At the r2SCAN meta-GGA level, La5Si3 [I4/mcm] shows a net magnetic moment of 1.0 μB/formula unit.